ordered In2Ga0.5Al0.5Pd (No. 187)
functional: PBEsol+DMFT
linear specific heat coefficient γ: 3.708 mJ/(mol K²)

NbGe (Immm), -1.5% uniaxial strain along [100]
functional: PBEsol+DMFT
linear specific heat coefficient γ: 1.426 mJ/(mol K²)

Hf2RuN3 (No. 139)
functional: PBEsol+DMFT
linear specific heat coefficient γ: 3.174 mJ/(mol K²)

La2NiP2 (No. 139), +3% isotropic strain within the (100) plane
functional: PBEsol+DMFT
linear specific heat coefficient γ: 4.250 mJ/(mol K²)

Co4Ni3 (No. 8)
functional: PBEsol+DMFT
linear specific heat coefficient γ: 122.43 mJ/(mol K²)

HfRuIrSi2 (No. 119)
functional: PBEsol+DMFT
linear specific heat coefficient γ: 4.180 mJ/(mol K²)

IrRuGe (No. 189)
functional: PBEsol+DMFT
linear specific heat coefficient γ: 10.407 mJ/(mol K²)

tetragonal dimolybdenum boride (Mo2B) (No. 140)
functional: PBEsol+DMFT
linear specific heat coefficient γ: 5.301 mJ/(mol K²)
experiment: Sommerfeld coefficient = 8.52 mJ/(mol K²)

C54 titanium digermanide (TiGe2), -0.5% isotropic strain within the (010) plane
functional: PBEsol+DMFT
linear specific heat coefficient γ: 2.856 mJ/(mol K²)

CaPd2SiAs (No. 42)
functional: PBEsol+DMFT
linear specific heat coefficient γ: 4.840 mJ/(mol K²)

CoPt2Cu (R3m), (11-20) surface, 5.3 Å film
functional: PBEsol+DMFT
linear specific heat coefficient γ: 69.44 mJ/(mol K²)

Ti4IrCo (No. 123)
functional: PBEsol+DMFT
linear specific heat coefficient γ: 11.442 mJ/(mol K²)